Computed values

We ran r2SCAN on Ca3Ru2O7 (bilayer calcium ruthenate) (space group Cmc21) (remark: the crystal is unstable) and found that its energy to give off O2 is 3.89 eV per molecule.